Simulation summary

| formula | symmetry | theory | remark | result |
|---|---|---|---|---|
| Mn2FeAl | Imm2 | r²SCAN | - | maximum on-site magnetic moment 3.22 μB; μ_0M_s 0.00 T; absolute spin polarisation at the Fermi level 0.00 %; energetic preference for ferromagnetism over the lowest-lying alternative ordering -63 meV per magnetic atom |
| AlB₂Co₂ | Pmmm, #47 | r²SCAN | the magnetic order is undecided | maximum on-site magnetic moment 0.86 μB; μ_0M_s 0.26 T; absolute spin polarisation at the Fermi level 14 %; energetic preference for ferromagnetism over the lowest-lying alternative ordering 3 meV per magnetic atom |
| AlNbTiV | F4̄3m, #216 | r²SCAN | - | maximum on-site magnetic moment 2.10 μB; μ_0M_s 0.18 T; absolute spin polarisation at the Fermi level 99 % |
| Ca₃MnNi₄O₃₂S₈ | C2/m, #12 | r2SCAN+U | the magnetic order is undecided | maximum on-site magnetic moment 4.35 μB; μ_0M_s 0.02 T; energetic preference for ferromagnetism over the lowest-lying alternative ordering -3 meV per magnetic atom |